Computed values

KAlHf2S5O [Amm2, No. 38] was studied in GGA-PBE, where its unit-cell volume (20 atoms) equals 458.4 Å³ and its volume per atom equals 22.92 Å³.
Within r²SCAN+rVV10, Ba6Zn2Ga [Fmmm, No. 69] is found to have a unit-cell volume of 1530 Å³ and a number of atoms in the cell of 36.
Bi2SeS2 [R-3m, No. 166] was studied in r²SCAN+rVV10, where its unit-cell volume (hexagonal axes, 15 atoms) equals 407.2 Å³ and its volume per atom equals 27.15 Å³.
Mo5O14Cl2 [Pc, No. 7] was studied in r²SCAN+rVV10, where its unit-cell volume equals 622.4 Å³ and its number of atoms in the cell equals 42.
Within SevenNet-0 (machine-learned potential), Y2GdScS6 [C2/m, No. 12] is found to have a unit-cell volume (Z = 2) of 448.9 Å³ and a volume per atom of 22.45 Å³.
RhPt2Zn [C2/m] was studied in GGA-PBEsol, where its unit-cell volume equals 113.0 Å³ and its number of formula units Z equals 2.
Within r²SCAN, Sc2WN4 [Fmm2, No. 42] is found to have a unit-cell volume (Z = 4) of 345.8 Å³.
La2Y2Mg [C2/m, No. 12] was studied in r²SCAN, where its unit-cell volume (Z = 2) equals 333.9 Å³ and its volume per atom equals 33.39 Å³.
AuBiO2 [P63/mmc, No. 194] was studied in r²SCAN, where its unit-cell volume equals 147.7 Å³ and its number of atoms in the cell equals 8.
Ti3CuRh2 [P4/mmm] was studied in GGA-PBEsol, where its unit-cell volume equals 85.74 Å³, its number of formula units Z equals 1 and its volume per atom equals 14.29 Å³.
Cs4Mg2Pb2AsP3 [Fmm2, No. 42] was studied in r²SCAN, where its unit-cell volume equals 1604 Å³ and its number of formula units Z equals 4.
tetragonal BaTiO3 was studied in PBE+U, where its unit-cell volume (5 atoms) equals 66.56 Å³.
Within r²SCAN, Ca3GeS4 [Pmm2] is found to have a unit-cell volume of 181.3 Å³ and a number of formula units Z of 1.
Within PBE+U, NaCrMnO4 [Pnma, No. 62] is found to have a unit-cell volume of 288.1 Å³ and a number of formula units Z of 4.
PbFe2SnO6 [P4/mmm, No. 123] was studied in GGA-PBE, where its unit-cell volume equals 115.1 Å³, its number of atoms in the cell equals 10 and its volume per atom equals 11.51 Å³.
Within OFR2, MnPt2Sb [I4/mmm, No. 139] is found to have a unit-cell volume (Z = 2) of 130.5 Å³.
Within r²SCAN, Cs3AuSn4 [Pmmn] is found to have a unit-cell volume (Z = 2) of 702.1 Å³.
Within r²SCAN, Ag4SiO4 [P42/n, No. 86] is found to have a unit-cell volume of 261.6 Å³ and a number of atoms in the cell of 18.
Within r²SCAN+rVV10, TlZnGaS4 [I-4, No. 82] is found to have a unit-cell volume of 313.3 Å³, a number of atoms in the cell of 14 and a volume per atom of 22.38 Å³.
BaPbSn2O6 [I4mm] was studied in revTPSS, where its unit-cell volume (20 atoms) equals 280.8 Å³ and its volume per atom equals 14.04 Å³.
melilite-type Ba2CoSi2O7 was studied in r²SCAN+U, where its unit-cell volume (24 atoms) equals 367.4 Å³.
Cu4Zr2Se5S [Cm, No. 8] was studied in HSE, where its unit-cell volume equals 500.4 Å³, its number of formula units Z equals 2 and its volume per atom equals 20.85 Å³.
ScPt2Al3 [P6/mmm] was studied in GGA-PBEsol, where its unit-cell volume equals 98.55 Å³ and its number of atoms in the cell equals 6.
Within PBE+U, Zn2Mn3SbO8 [P63mc, No. 186] is found to have a unit-cell volume (28 atoms) of 333.8 Å³.